Formula, Symmetry, Case, measured, Theory, Calculated Eg [eV]
TlVO₂F₂, "Amm2, no. 38", -, -, HSE, 3.4
B1 ZnO, -, "biaxial ε∥ = +0.8%, (001) plane", unstrained ZnO (P63mc): band gap = 3.44 eV (0 K), HSE06@PBE, 2.6
NaFe(TeO₃)₂, "P2₁/c, no. 14", -, -, r²SCAN, 1.5
MoBeB2, R-3m, -, -, GGA-PBE, 0.0